DFT results

r²SCAN gives ZrCoZnAl (F-43m) an electronic DOS at the Fermi energy of 0.19 per eV per atom.
r²SCAN predicts that CaLa5N6 (C2/m) has an electronic DOS at the Fermi energy of 0.23 per eV per atom.
r2SCAN+rVV10 predicts that Ba3Cu2Sb4 (C2/m) has an electronic DOS at the Fermi energy of 0.009 per eV per atom.
r²SCAN predicts that ScAu4In (Cmmm) has an electronic DOS at the Fermi energy of 0.35 per eV per atom.